{"formula": "MnIr3", "sg": "Pm-3m", "xc": "DFT (LDA)", "remark": "other calculations of this phase find no net moment", "total spin moment [μB/formula unit]": 1.89}
{"formula": "C4 Cr4 Gd1", "sg": "I4/m, tetragonal", "xc": "DFT (r2SCAN)", "remark": "doubtful; another spin order may be lower", "total spin moment [μB/formula unit]": 10.73}
{"formula": "Ru3 Te5", "sg": "Cmc21, orthorhombic", "xc": "r2SCAN+rVV10", "remark": "the magnetic order is undecided", "total spin moment [μB/formula unit]": 0.17}
{"formula": "orthorhombic Co2Si", "xc": "DFT (PBEsol)", "total spin moment [μB/formula unit]": 0.44}
{"formula": "olivine Mn2GeS4", "xc": "DFT (r2SCAN)", "total spin moment [μB/formula unit]": 0.00}
{"formula": "Ni3 Ti5", "sg": "Cmcm, orthorhombic", "xc": "DFT (r2SCAN)", "remark": "the magnetic order is undecided", "total spin moment [μB/formula unit]": 0.00}
{"formula": "Bi1 Cs1 Sn1", "sg": "P-4m2, tetragonal", "xc": "DFT (r2SCAN)", "total spin moment [μB/formula unit]": 0.00}
{"formula": "Ti3Pt3Al2", "sg": "R-3m", "xc": "DFT (r2SCAN)", "total spin moment [μB/formula unit]": 2.53}
{"formula": "O1 Ti2", "sg": "P42/mnm, tetragonal", "xc": "DFT (r2SCAN)", "total spin moment [μB/formula unit]": 0.00}
{"formula": "γ-Cu3Sn", "sg": "Fm-3m, cubic", "xc": "DFT (r2SCAN)", "total spin moment [μB/formula unit]": 0.00}
{"formula": "Ba2 O11 Rb2 Sr2 W2", "sg": "C2, monoclinic", "xc": "DFT (r2SCAN)", "total spin moment [μB/formula unit]": 0.00}
{"formula": "Ge1 Ni4 O8 Si1", "sg": "F-43m, cubic", "xc": "PBE+U", "remark": "doubtful; another spin order may be lower", "total spin moment [μB/formula unit]": 8.00}